DFT results

Within r2SCAN, RhVAs in Pnma is found to have a vibrational free energy (50 K) of 35 meV/atom, a vibrational free energy (100 K) of 33 meV/atom, a vibrational free energy (200 K) of 18 meV/atom, a vibrational free energy (298 K) of -7 meV/atom, a vibrational free energy (600 K) of -128 meV/atom and a vibrational free energy (1000 K) of -347 meV/atom.
Within r2SCAN+rVV10, GaInS₃ in Cmc2₁ is found to have a vibrational free energy (50 K) of 39 meV/atom, a vibrational free energy (100 K) of 35 meV/atom, a vibrational free energy (200 K) of 19 meV/atom, a vibrational free energy (298 K) of -7 meV/atom, a vibrational free energy (600 K) of -129 meV/atom and a vibrational free energy (1000 K) of -349 meV/atom.
thorium orthogermanate in I4₁/a was studied in r2SCAN, where its vibrational free energy (50 K) equals 67 meV/atom, its vibrational free energy (100 K) equals 66 meV/atom, its vibrational free energy (200 K) equals 56 meV/atom, its vibrational free energy (298 K) equals 39 meV/atom, its vibrational free energy (600 K) equals -48 meV/atom and its vibrational free energy (1000 K) equals -219 meV/atom.
Within r2SCAN, Ca₄NF₅ in Immm is found to have a vibrational free energy (50 K) of 48 meV/atom, a vibrational free energy (100 K) of 46 meV/atom, a vibrational free energy (200 K) of 36 meV/atom, a vibrational free energy (298 K) of 16 meV/atom, a vibrational free energy (600 K) of -85 meV/atom and a vibrational free energy (1000 K) of -277 meV/atom.
Os₄ThAs₁₂ in Im3̄ was studied in r2SCAN, where its vibrational free energy (50 K) equals 34 meV/atom, its vibrational free energy (100 K) equals 31 meV/atom, its vibrational free energy (200 K) equals 15 meV/atom, its vibrational free energy (298 K) equals -12 meV/atom, its vibrational free energy (600 K) equals -138 meV/atom and its vibrational free energy (1000 K) equals -363 meV/atom.
gallium antimonate in Cmmm was studied in r2SCAN, where its vibrational free energy (50 K) equals 76 meV/atom, its vibrational free energy (100 K) equals 75 meV/atom, its vibrational free energy (200 K) equals 68 meV/atom, its vibrational free energy (298 K) equals 55 meV/atom, its vibrational free energy (600 K) equals -20 meV/atom and its vibrational free energy (1000 K) equals -174 meV/atom.
V₂BaK₄S₈ in Ibam was studied in r2SCAN+rVV10, where its vibrational free energy (50 K) equals 34 meV/atom, its vibrational free energy (100 K) equals 29 meV/atom, its vibrational free energy (200 K) equals 8 meV/atom, its vibrational free energy (298 K) equals -23 meV/atom, its vibrational free energy (600 K) equals -162 meV/atom and its vibrational free energy (1000 K) equals -404 meV/atom.
strontium hexaluminate in P6₃mc was studied in r2SCAN, where its vibrational free energy (50 K) equals 90 meV/atom, its vibrational free energy (100 K) equals 89 meV/atom, its vibrational free energy (200 K) equals 85 meV/atom, its vibrational free energy (298 K) equals 76 meV/atom, its vibrational free energy (600 K) equals 17 meV/atom and its vibrational free energy (1000 K) equals -115 meV/atom.
Within r2SCAN, SC16 GaAs in Pa-3 is found to have a vibrational free energy (50 K) of 31 meV/atom, a vibrational free energy (100 K) of 27 meV/atom, a vibrational free energy (200 K) of 8 meV/atom, a vibrational free energy (298 K) of -21 meV/atom, a vibrational free energy (600 K) of -155 meV/atom and a vibrational free energy (1000 K) of -393 meV/atom.
olivine-type Mg₂SiSe₄ was studied in r2SCAN, where its vibrational free energy (50 K) equals 35 meV/atom, its vibrational free energy (100 K) equals 32 meV/atom, its vibrational free energy (200 K) equals 14 meV/atom, its vibrational free energy (298 K) equals -15 meV/atom, its vibrational free energy (600 K) equals -143 meV/atom and its vibrational free energy (1000 K) equals -373 meV/atom.
BaSe in Pm-3m was studied in r2SCAN+rVV10, where its vibrational free energy (50 K) equals 15 meV/atom, its vibrational free energy (100 K) equals 7 meV/atom, its vibrational free energy (200 K) equals -25 meV/atom, its vibrational free energy (298 K) equals -69 meV/atom, its vibrational free energy (600 K) equals -249 meV/atom and its vibrational free energy (1000 K) equals -548 meV/atom.
Within r2SCAN, CaTaF7 in P21/m is found to have a vibrational free energy (50 K) of 55 meV/atom, a vibrational free energy (100 K) of 53 meV/atom, a vibrational free energy (200 K) of 41 meV/atom, a vibrational free energy (298 K) of 21 meV/atom, a vibrational free energy (600 K) of -79 meV/atom and a vibrational free energy (1000 K) of -269 meV/atom.
beta-boric oxide in Cmc2₁ was studied in r2SCAN, where its vibrational free energy (50 K) equals 135 meV/atom, its vibrational free energy (100 K) equals 135 meV/atom, its vibrational free energy (200 K) equals 133 meV/atom, its vibrational free energy (298 K) equals 128 meV/atom, its vibrational free energy (600 K) equals 90 meV/atom and its vibrational free energy (1000 K) equals -6 meV/atom.
Within r2SCAN, CuBaSi₂P₃ in P2₁/m is found to have a vibrational free energy (50 K) of 44 meV/atom, a vibrational free energy (100 K) of 40 meV/atom, a vibrational free energy (200 K) of 24 meV/atom, a vibrational free energy (298 K) of -2 meV/atom, a vibrational free energy (600 K) of -120 meV/atom and a vibrational free energy (1000 K) of -336 meV/atom.
Within r2SCAN, SnBa₂OF₆ in Cc is found to have a vibrational free energy (50 K) of 44 meV/atom, a vibrational free energy (100 K) of 41 meV/atom, a vibrational free energy (200 K) of 25 meV/atom, a vibrational free energy (298 K) of 0.0 meV/atom, a vibrational free energy (600 K) of -118 meV/atom and a vibrational free energy (1000 K) of -333 meV/atom.
Within r2SCAN+rVV10, cotunnite-type PbBr2 in Pnma is found to have a vibrational free energy (50 K) of 13 meV/atom, a vibrational free energy (100 K) of 3 meV/atom, a vibrational free energy (200 K) of -33 meV/atom, a vibrational free energy (298 K) of -81 meV/atom, a vibrational free energy (600 K) of -272 meV/atom and a vibrational free energy (1000 K) of -587 meV/atom.
Within r2SCAN+rVV10, PbAgNaBr₄ in Imma is found to have a vibrational free energy (50 K) of 14 meV/atom, a vibrational free energy (100 K) of 4 meV/atom, a vibrational free energy (200 K) of -31 meV/atom, a vibrational free energy (298 K) of -78 meV/atom, a vibrational free energy (600 K) of -266 meV/atom and a vibrational free energy (1000 K) of -575 meV/atom.
Within r2SCAN+U, Ni₃Li₂AsO₈ in R3̄ is found to have a vibrational free energy (50 K) of 80 meV/atom, a vibrational free energy (100 K) of 79 meV/atom, a vibrational free energy (200 K) of 75 meV/atom, a vibrational free energy (298 K) of 64 meV/atom, a vibrational free energy (600 K) of -2 meV/atom and a vibrational free energy (1000 K) of -144 meV/atom.
Within r2SCAN+rVV10, boron iodide in P6₃/m is found to have a vibrational free energy (50 K) of 33 meV/atom, a vibrational free energy (100 K) of 23 meV/atom, a vibrational free energy (200 K) of -10 meV/atom, a vibrational free energy (298 K) of -53 meV/atom, a vibrational free energy (600 K) of -225 meV/atom and a vibrational free energy (1000 K) of -511 meV/atom.
phoenicochroite (lead chromate oxide) was studied in r2SCAN, where its vibrational free energy (50 K) equals 58 meV/atom, its vibrational free energy (100 K) equals 53 meV/atom, its vibrational free energy (200 K) equals 36 meV/atom, its vibrational free energy (298 K) equals 9 meV/atom, its vibrational free energy (600 K) equals -108 meV/atom and its vibrational free energy (1000 K) equals -319 meV/atom.
Within r2SCAN, BaSbF₅ in Pbcm is found to have a vibrational free energy (50 K) of 40 meV/atom, a vibrational free energy (100 K) of 36 meV/atom, a vibrational free energy (200 K) of 18 meV/atom, a vibrational free energy (298 K) of -9 meV/atom, a vibrational free energy (600 K) of -134 meV/atom and a vibrational free energy (1000 K) of -358 meV/atom.
orthorhombic lithium titanium oxyphosphate was studied in r2SCAN, where its vibrational free energy (50 K) equals 88 meV/atom, its vibrational free energy (100 K) equals 88 meV/atom, its vibrational free energy (200 K) equals 81 meV/atom, its vibrational free energy (298 K) equals 69 meV/atom, its vibrational free energy (600 K) equals -1 meV/atom and its vibrational free energy (1000 K) equals -145 meV/atom.
Within r2SCAN, SrSbAsO6 in P312 is found to have a vibrational free energy (50 K) of 74 meV/atom, a vibrational free energy (100 K) of 72 meV/atom, a vibrational free energy (200 K) of 64 meV/atom, a vibrational free energy (298 K) of 49 meV/atom, a vibrational free energy (600 K) of -31 meV/atom and a vibrational free energy (1000 K) of -192 meV/atom.
Within r2SCAN, RbNbO3 in P-1 is found to have a vibrational free energy (50 K) of 58 meV/atom, a vibrational free energy (100 K) of 55 meV/atom, a vibrational free energy (200 K) of 40 meV/atom, a vibrational free energy (298 K) of 17 meV/atom, a vibrational free energy (600 K) of -90 meV/atom and a vibrational free energy (1000 K) of -288 meV/atom.
barium monoferrite in Cmc2₁ was studied in r2SCAN+U, where its vibrational free energy (50 K) equals 59 meV/atom, its vibrational free energy (100 K) equals 57 meV/atom, its vibrational free energy (200 K) equals 44 meV/atom, its vibrational free energy (298 K) equals 24 meV/atom, its vibrational free energy (600 K) equals -77 meV/atom and its vibrational free energy (1000 K) equals -266 meV/atom.
La2WO6 in Pmn21 was studied in r2SCAN, where its vibrational free energy (50 K) equals 61 meV/atom, its vibrational free energy (100 K) equals 58 meV/atom, its vibrational free energy (200 K) equals 46 meV/atom, its vibrational free energy (298 K) equals 27 meV/atom, its vibrational free energy (600 K) equals -71 meV/atom and its vibrational free energy (1000 K) equals -256 meV/atom.
Ta₄N₅ in I4/m was studied in r2SCAN, where its vibrational free energy (50 K) equals 68 meV/atom, its vibrational free energy (100 K) equals 66 meV/atom, its vibrational free energy (200 K) equals 56 meV/atom, its vibrational free energy (298 K) equals 38 meV/atom, its vibrational free energy (600 K) equals -51 meV/atom and its vibrational free energy (1000 K) equals -224 meV/atom.
chromium titanium aluminium carbide in P6₃/mmc was studied in r2SCAN, where its vibrational free energy (50 K) equals 73 meV/atom, its vibrational free energy (100 K) equals 72 meV/atom, its vibrational free energy (200 K) equals 66 meV/atom, its vibrational free energy (298 K) equals 53 meV/atom, its vibrational free energy (600 K) equals -22 meV/atom and its vibrational free energy (1000 K) equals -176 meV/atom.
SnGe₂Se₃ in P3m1 was studied in r2SCAN+rVV10, where its vibrational free energy (50 K) equals 19 meV/atom, its vibrational free energy (100 K) equals 13 meV/atom, its vibrational free energy (200 K) equals -15 meV/atom, its vibrational free energy (298 K) equals -54 meV/atom, its vibrational free energy (600 K) equals -218 meV/atom and its vibrational free energy (1000 K) equals -496 meV/atom.
Within r2SCAN, IrRuF₆ in P312 is found to have a vibrational free energy (50 K) of 59 meV/atom, a vibrational free energy (100 K) of 57 meV/atom, a vibrational free energy (200 K) of 47 meV/atom, a vibrational free energy (298 K) of 28 meV/atom, a vibrational free energy (600 K) of -65 meV/atom and a vibrational free energy (1000 K) of -246 meV/atom.
Within r2SCAN, IrInScO₆ in P3̄1c is found to have a vibrational free energy (50 K) of 68 meV/atom, a vibrational free energy (100 K) of 67 meV/atom, a vibrational free energy (200 K) of 59 meV/atom, a vibrational free energy (298 K) of 43 meV/atom, a vibrational free energy (600 K) of -40 meV/atom and a vibrational free energy (1000 K) of -205 meV/atom.
Pr2BC in C2/m was studied in r2SCAN+rVV10, where its vibrational free energy (50 K) equals 59 meV/atom, its vibrational free energy (100 K) equals 56 meV/atom, its vibrational free energy (200 K) equals 41 meV/atom, its vibrational free energy (298 K) equals 17 meV/atom, its vibrational free energy (600 K) equals -93 meV/atom and its vibrational free energy (1000 K) equals -294 meV/atom.